Mg2 O3 S3 Sc1 W1 in P1, triclinic
functional: OFR2
unit-cell volume: 155.4 Å³
number of formula units Z: 1
volume per atom: 15.54 Å³

Br3 Cl3 Rb2 Te1 in R3m, rhombohedral
functional: PET-OMAD-S+D3(BJ) (machine-learned potential)
unit-cell volume (hexagonal axes): 801.9 Å³
number of atoms in the cell: 27

Al2 In1 Sb3 in P3m1, trigonal
functional: r²SCAN
unit-cell volume: 376.1 Å³
number of atoms in the cell: 12
volume per atom: 31.34 Å³

Co2 Ge1 Ti1 in Fm-3m, cubic
functional: GGA-PBEsol
unit-cell volume (Z = 4): 191.7 Å³
volume per atom: 11.98 Å³

ScCoNiGe2 in I-4m2
functional: GGA-PBEsol
unit-cell volume: 145.2 Å³
number of formula units Z: 2

RuTe2 in Pa-3
functional: r²SCAN
unit-cell volume (12 atoms): 267.2 Å³

Ge4 Mo1 W1 in Cmmm, orthorhombic
functional: LDA
unit-cell volume: 176.9 Å³
number of formula units Z: 2

Cs2 O6 S2 in P63mc, hexagonal
functional: r2SCAN+rVV10
unit-cell volume: 384.4 Å³
number of formula units Z: 2

C2 Nb1 Ta1 in P4/mmm, tetragonal
functional: PET-OMAD-S (machine-learned potential)
unit-cell volume: 43.93 Å³
number of formula units Z: 1
volume per atom: 10.98 Å³

C2 Si1 Ti1 in P63mc, hexagonal
functional: PET-OMat-S+D3(BJ) (machine-learned potential)
unit-cell volume: 93.07 Å³
number of atoms in the cell: 8

Ge1 La4 Ru4 Si2 Sn1 in I4mm, tetragonal
functional: MACE-MPA-0 (machine-learned potential)
unit-cell volume: 545.9 Å³
number of formula units Z: 2

Mo1 Nb1 in Cmmm, orthorhombic
functional: GGA-PBE
unit-cell volume: 67.29 Å³
number of atoms in the cell: 4

La1 Y1 in P-6m2, hexagonal
functional: LDA
unit-cell volume (2 atoms): 62.60 Å³

Ir1 Te2 in C2/m, monoclinic
functional: MACE-MPA-0 (machine-learned potential)
unit-cell volume (18 atoms): 445.4 Å³

BaIr2PdGa4 in R-3m
functional: SevenNet-l3i5 (machine-learned potential)
unit-cell volume (hexagonal axes): 460.2 Å³
number of formula units Z: 3
volume per atom: 19.17 Å³

Co1 Cu1 Pt1 in P4/nmm, tetragonal
functional: LDA
unit-cell volume: 72.10 Å³
number of formula units Z: 2